First-principles data

- hexagonal Ca3C3Se in P-6m2, no. 187: r2SCAN (remark: signs depend on the cell's orientation) second-harmonic coefficient (d22) -6.45 pm/V
- CoTe2 in Pa-3: r2SCAN mean spins with what they induce (Co) 0.97 μB
- ScZrS3 in P-6c2: r2SCAN field gradient Vzz (Sc) -2.57 ×10²¹ V/m², field gradient's asymmetry (Sc) 0.00, quadrupole coupling size (Sc) 13.7 MHz, highest NQR line (Sc) 2.93 MHz, field gradient Vzz (Zr) -9.81 ×10²¹ V/m², field gradient's asymmetry (Zr) 0.00
- orthorhombic magnesium selenate in Cmcm, no. 63, absolute temperature 300 K: r2SCAN frequency below which heat is carried in 100 nm grains (50%) 106 cm-1, frequency below which heat is carried in 100 nm grains (90%) 240 cm-1
- BaSrYNbO6 in P-1: HSE06 theoretical least direct gap 4.75 eV, theoretical band gap with spin-orbit coupling 4.72 eV
- chalcopyrite magnesium silicon diphosphide, oxygen atom occupying a phosphorus lattice site: r²SCAN with HSE06 band edges zero phonon line (electron capture at charge +1) 1.03 eV, classical barrier to nonradiative capture (electron capture at charge +1) 0.01 eV
- trigonal Tl3NiMn2F9 in P-3m1, no. 164: r²SCAN+U energy above hull 0.0 meV/atom, density 7.18 g/cm³, formation energy with spin-orbit coupling -2.411 eV/atom
- film of ThNi2 (0001) on CsPbF3 (100): r²SCAN+rVV10 shortest distance across 2.26 Å, interface dipole 0.274 eV
- rhombohedral TiIrF5 in R-3, no. 148: r²SCAN+U density 5.37 g/cm³, energy above competing phases 125 meV/atom
- trigonal Pb5SnSe3Te3 in P3m1, no. 156: PBEsol lowest optical phonon at the zone centre (negative if imaginary) 24.24 cm⁻¹
- tetragonal ScCrPt6 in P4/mmm, no. 123: r2SCAN resistivity times mean free path along worst axis 20.3 ×10⁻¹⁶ Ω m²
- ZrBeHg in Cmcm: r2SCAN mean interband ε2 from 800 to 2500 nm 26
- monoclinic La2ScAlO6 in P2_1/c, no. 14, magnesium atom occupying a scandium lattice site: r²SCAN with HSE06 band edges emission width at 300 K (electron capture at charge 0) 0.58 eV
- orthorhombic cesium lead iodide dibromide in Pmn2_1, no. 31: r2SCAN energy of mixing from CsPbBr3 and CsPbI3 in the Pnma structure 9.978 meV/atom
- cubic Na3PTe4 in I-43m, no. 217: r²SCAN+rVV10 field gradient Vzz (Na) -0.59 ×10²¹ V/m², field gradient's asymmetry (Na) 0.00, quadrupole coupling size (Na) 1.48 MHz, highest NQR line (Na) 0.738 MHz, field gradient Vzz (P) 0.00 ×10²¹ V/m², field gradient Vzz (Te) 81.8 ×10²¹ V/m²
- hexagonal Zr3Co2AuAl3 in P-62m, no. 189: r2SCAN mean Bader basin volume (Zr) 14.7 Å³, mean Bader basin volume (Co) 20.6 Å³, mean Bader basin volume (Au) 29.8 Å³, mean Bader basin volume (Al) 12.2 Å³
- bcc elemental barium: RPBE lattice constant a 5.153 Å; vs measured: a = 5.019 Å (bcc, 293 K)
- Al (111) on top of tetragonal zirconia-structured ZrO2 (001): r²SCAN+rVV10 (remark: this method failed its lab check) work of separation 1.32 J/m², work of adhesion (at most twice the metal's surface energy) 1.32 J/m², contact angle 74 degrees
- monoclinic Mn2PdCl8 in C2/m, no. 12: r²SCAN+U+rVV10 formation energy -1.00 eV per atom
- Pb2ZnS2Se in Cmc21, -1.5% biaxial strain in the (001) plane, other dimensions held: PBEsol electron effective mass 0.35 electron masses
- orthorhombic Rb3U2O5F2 in Cmcm, no. 63: r²SCAN+U effective density of valence states at 300 K 4.8e+20 per cm³, distance to the next valence band of its spin 0.00 eV, distance to the valence top of the other spin 1.33 eV
- triclinic SrCa2CuF8 in P-1, no. 2: HSE06 sizes of the largest moments within atomic spheres (Cu) 0.81 μB
- orthorhombic copper germanium selenide, 3d core orbital of germanium, reference: germanium, in space group 227: r2SCAN binding energy from the Fermi level 30.29 eV, binding energy shift 0.93 eV, initial state part of the shift 1.27 eV, screening part of the shift -0.33 eV
- rhombohedral MnIr2Ga4 in R-3m, no. 166: r2SCAN volume 15.1 Å³ per atom
- YAlSe3 in Pm: r²SCAN+rVV10 energy above hull 25 meV/atom, cohesive energy 4.81 eV/atom, density 4.22 g/cm³
- triclinic Cs2Li2CoO4 in P-1, no. 2: r²SCAN+U mean field temperature 21 K, Curie Weiss temperature -23 K, magnon bandwidth 2.6 meV, fastest magnon speed 1.4 km/s, slowest magnon speed 0.08 km/s
- a-S33Si17Te50: r²SCAN with HSE06's shift (remark: a learned potential made the glass; this method failed a lab check: Tauc gap, between like materials) theoretical Tauc gap 0.744 eV
- tetragonal Al2SeO6 in P4_2/mnm, no. 136, (100)-oriented surface: r2SCAN surface ionization energy 8.30 eV
- cubic La3GaI3 in I4_132, no. 214: HSE06 theoretical band gap 0.00 eV
- Cu2Ga2Te3S in C2: r2SCAN lowest optical phonon at the zone centre (negative if imaginary) 63.37 cm⁻¹
- orthorhombic zinc gallium oxide in Imma, no. 74, (011)-oriented surface, terminated by half a layer of Zn2Ga, with O beneath, from the bulk band edges: HSE06 surface electron affinity 3.07 eV
- CrVO4-type indium orthophosphate, (112)-oriented surface, O-terminated, with O and O beneath: r2SCAN filled surface states above valence top 0.17 eV, tensile surface stress averaged over directions 0.3 N/m